First-principles data

La4MgGa (Pm) was studied in DFT-r2SCAN, where its free-carrier plasma frequency equals 2.52 eV, its Fermi-surface rms average of v_F equals 2.89 ×10⁵ m/s, its bulk resistivity × electron mean free path equals 24.7 ×10⁻¹⁶ Ω m², its plasma frequency along the direction where it is lowest equals 2.04 eV, its highest plasma frequency ω_p in any direction equals 2.98 eV and its figure of merit ρλ along the optimal transport axis equals 18.2 ×10⁻¹⁶ Ω m².

Within DFT-r2SCAN, HgHF3 (#14) is found to have an effective mass of electrons along the crystallographic c axis of 0.36 m0, an electron effective mass along b of 0.46 m0 and an electron effective mass perpendicular to the bc plane of 0.55 m0.